Calculations on Ag2Sn3Te4 in C2/m with r2SCAN+rVV10 shifted to the HSE06 gap yield a RI at 589 nm (along b) of 4.68, a refractive index at 589 nm for light polarized at 8° to a of 4.74 and a refractive index at 589 nm for light polarized nearly perpendicular to the ab plane of 4.99. Calculations on Pt substituting for Co (site 1 of 2) in Ca3Co2O6 in R-3c (1 in 8) with r2SCAN+rVV10 yield a total magnetic moment per cell of 11 μ_B and a maximum local spin moment of 2.829 μ_B.